Computed values

K₂BiPuO₆ in No. 225 | r2SCAN+U | Pu-site μ_spin magnitude (incl. SOC) 1.32 Bohr magnetons
K₄PtO₄ in No. 12 | r2SCAN | Pt-site μ_spin magnitude (incl. SOC) 0.60 Bohr magnetons
Na2Li2NpO4 in C2/m | r2SCAN | Np-site μ_spin magnitude (incl. SOC) 2.38 Bohr magnetons
Ce₃ThPu₂P₆ in No. 12 | r2SCAN | Ce-site μ_spin magnitude (incl. SOC) 0.83 Bohr magnetons | Pu-site μ_spin magnitude (incl. SOC) 4.54 Bohr magnetons